First-principles data

At the r²SCAN level, monoclinic Ag2 Hg1 S2 Se2 Si1 (C2, no. 5) shows a m_e* of 0.18 m_e.
According to r²SCAN, tetragonal ordered Mg0.75Zn0.25Pd (I4/mmm, no. 139) has a Pd 4d orbital occupancy per atom of 9.6, a Pd 4d-band center vs. E_F (occupied states) of -3.31 eV, a Zn 3d orbital occupancy per atom of 10 and a Zn 3d-band center vs. E_F (occupied states) of -7.36 eV.
According to r²SCAN, tetragonal In1 La1 Sc1 (P4/nmm, no. 129) has a CIE L* of 76, an a* value of 6, a CIELAB yellow-blue coordinate b* of 1 and a C* (CIELAB color) of 6.
According to r²SCAN, monoclinic Au2 Br3 Cs6 I1 (C2, no. 5) (remark: doubtful) has a harmonic average of the effective mass of holes over crystal directions of 1.827 m_e.